r2SCAN+rVV10 run on Cs2LaUSe4 (cesium lanthanum uranium selenide) (space group P2/m) finished: electron mass (at 6° from a) = 0.39 m_e, electron mass (along b) = 0.44 m_e, electron mass (at 6° from the normal to the ab plane) = 0.63 m_e